Simulation summary

Mg₃ZnO₄ in No. 15 | rigid-ion Morse (force field) | unit-cell volume 301.0 Å³ | number of formula units Z 4
BeCd₃S₄ in No. 121 | r2SCAN+rVV10 | cell volume V 348.4 Å³ | number of formula units Z 2 | volume per atom 21.78 Å³
Ag2Al2SeS3 in C2 | DFT (PBEsol) | volume of the unit cell 343.3 Å³ | number of formula units Z 2 | volume per atom 21.45 Å³
bcc Ta | DFT (PBE) | volume of the unit cell (2 atoms) 36.56 Å³ | volume per atom 18.28 Å³
ordered WIn₀.₅Ga₀.₅O₄ in No. 44 | SevenNet-l3i5 (machine-learned potential) | unit cell volume (24 atoms) 287.2 Å³
GaAl₃SbAs₃ in No. 156 | DFT (PBEsol) | cell volume 194.6 Å³ | number of formula units Z 1 | volume per atom 24.32 Å³
omega-phase Ti | DFT (PBE) | volume of the unit cell 51.44 Å³ | number of atoms in the cell 3 | volume per atom 17.15 Å³
GeSi₂O₆ in No. 21 | DFT (PBEsol) | unit-cell volume 262.2 Å³ | number of formula units Z 2
Ga₆AsSb₅ in No. 8 | DFT (PBEsol) | volume of the conventional unit cell 659.6 Å³ | number of atoms in the cell 24 | volume per atom 27.48 Å³
MgBe₃Cd₂Se₆ in No. 1 | r2SCAN meta-GGA | conventional cell volume (12 atoms) 264.7 Å³ | volume per atom 22.06 Å³
BaNb₂O₆ in No. 51 | r2SCAN meta-GGA | unit cell volume 254.0 Å³ | number of formula units Z 2
ZrSn2S6 in C2/m | PBE+D3(BJ) | cell volume 403.4 Å³ | number of atoms in the cell 18 | volume per atom 22.41 Å³